We ran DFT (r2SCAN) on the (100) surface of A15 Mo3Ge (Pm-3n) and found that its surface energy γ is 2.48 J/m^2.
When VZr2N3 (P-3m1) is calculated with PET-OMat-S (machine-learned potential), the min. optical phonon freq. at Γ (imag. as negative) is 134.6 cm-1.